Computed values

r2SCAN meta-GGA predicts that monoclinic Sr3Zn8Ga3 (#12) has a width of hyperbolic range of 0.00 eV and a mean interband ε2 from 800 to 2500 nm of 47.
r2SCAN meta-GGA predicts that orthorhombic Sr3Au3Al2 (#63) has a width of hyperbolic range of 0.00 eV and a mean interband ε2 from 800 to 2500 nm of 37.